First-principles data

Q: What does PET-OMAD-S+D3(BJ) (machine-learned potential) give for Na2Lu2S3O (space group #5) (remark: doubtful: the cell's symmetry or starting geometry may have kept it from a lower structure)?
A: The energy of mixing ΔE_mix (reference states: NaLuO2 and NaLuS2, both in space group I41/amd) is 54.42 meV atom⁻¹.